Simulation summary

HfTaAg (space group #129) was studied in AM05, where its cell volume (Z = 2) equals 109.8 Å³. Ba2NbSnO6 (space group P4/mmm) was studied in BLYP, where its cell volume equals 157.2 Å³ and its number of formula units Z equals 1.